Computed values

According to r2SCAN, Sr2Cu3GaSn4 (P-4m2) has a Sr 4d projected DOS at the Fermi level (states/eV per Sr atom) of 0.29, a Cu 3d projected DOS at the Fermi level (states/eV per Cu atom) of 0.13, a Ga 4s projected DOS at the Fermi level (states/eV per Ga atom) of 0.061, a Ga 4p projected DOS at the Fermi level (states/eV per Ga atom) of 0.15, a Sn 5s projected DOS at the Fermi level (states/eV per Sn atom) of 0.059 and a Sn 5p projected DOS at the Fermi level (states/eV per Sn atom) of 0.50.
At the r2SCAN level, Sn8S4SeTe3 (C2/m) (+1% [001] uniaxial strain) shows an E_strained − E_unstrained of 0.421 meV/atom and a σ_uniaxial (tensile > 0) of 0.507 GPa.
At the PET-MAD-S 1.6+D3(BJ) (machine-learned potential) level, ScB4Sb5 (I-4) shows a shear modulus (VRH average) of 22.39 GPa, a polycrystalline Young's modulus (Hill) of 61.18 GPa, a C11 of 85.64 GPa, a C12 of 66.52 GPa, a C13 of 65.14 GPa and a C33 of 136.9 GPa.
According to r²SCAN+rVV10, MgGeP2(110)/CuGaSe2(110) has an interface separation energy of 1.52 J/m², a minimum atom–atom distance between film and substrate of 2.22 Å and an interface dipole of -0.181 eV.
According to r2SCAN, NaCa3RuO6 (R-3c) (at T = 300 K) has a size of cubic forces relative to harmonic forces in per cent for classical thermal motion of 16, a four-phonon scattering as a percentage of all scattering of heat-carrying phonons of 7 and a coherences' conductivity κ_C as a percentage of total lattice thermal conductivity of 11.
At the r²SCAN+rVV10 level, Pnnm OsSb2(101) on F-43m BeS(100) shows an interface separation energy of 0.95 J/m², a minimum atom–atom distance between film and substrate of 2.20 Å and an interface dipole of 0.16 eV.
According to vdW-DF-C09, LiNbIrIn (F-43m) has a hole conductivity effective mass (directional harmonic mean) of 0.253 m₀, a shear modulus (VRH average) of 78.15 GPa, a polycrystalline Young's modulus (Hill) of 204.4 GPa, a C11 of 242.5 GPa and a C12 of 144.9 GPa.
At the r²SCAN with HSE06 band edges level, the Tm_Ca defect in cubic inverse perovskite Ca3GeO (remark: further charges may be stable; 4f levels left out) shows a (0/+1) defect level above the top of the valence band of 0.48 eV and a (0/+1) defect level below the bottom of the conduction band of 0.00 eV.
According to r2SCAN, TiPd8 (I4/mmm) has an ε′(633 nm) of -8.7 and an ε″(633 nm) of 30.
At the TASK level, KTlIn2Cl4 (P2/m) (remark: doubtful) shows an effective mass of electrons of 0.44 m₀.
At the PBE0 level, Yb2Ti2O7 (Fd-3m) shows a polycrystalline shear modulus G of 114 GPa, an isotropic modulus of elasticity E of 290 GPa, a Poisson's ratio of a randomly oriented polycrystal of 0.271, a C11 of 382 GPa, a C12 of 126 GPa and a C13 of 126 GPa.
At the HSE06+D3(BJ) level, the S_I defect in AuI (gold(I) iodide) (Cmme) (on 1 of 16 sublattice sites) shows a M_tot per cell of 1 μ_B and a maximum atom-resolved spin moment of 0.486 μ_B.
At the r²SCAN+U+rVV10 level, KMnIn2Cl5 (Cmc21) shows an E_hull of 65 meV/atom and a volumetric mass density of 3.33 g/cm3.
At the r2SCAN level, a (011)-oriented Rh3Si4 surface (Pnma) (terminated by Si over RhSi) shows an average surface stress (f_xx + f_yy)/2 (positive in tension) of -0.3 N/m.
At the r2SCAN level, Ag2MgSnSTe3 (Cc) (on the lattice of Ag2CdSnSTe3) shows a bulk modulus K of 39 GPa.
According to vdW-DF2, the Ga_Al defect (site 1 of 4) in AgAl7 (R-3m) (on 1 of 28 sublattice sites) has a D(E) averaged from about 0.4 eV below to about 0.4 eV above E_F of 0.359 states/eV per atom.